r2SCAN+rVV10 predicts that AsCsLiNa (P21/m) has a distance to the convex hull of 22 meV atom⁻¹, an E_coh of 2.25 eV per atom and a density of 3.34 g/cm^3. HSE06+SOC predicts that RhSi (P21/c) has a S (undoped, highest-σ direction, 300 K) of -4 uV/K, a S (undoped, highest-σ direction, 600 K) of -9 uV/K, a S (undoped, highest-σ direction, 900 K) of -19 uV/K, an intrinsic Seebeck coefficient along the second most conductive axis at 300 K of -35 uV/K, an intrinsic Seebeck coefficient along the second most conductive axis at 600 K of -52 uV/K and an intrinsic Seebeck coefficient along the second most conductive axis at 900 K of -57 uV/K.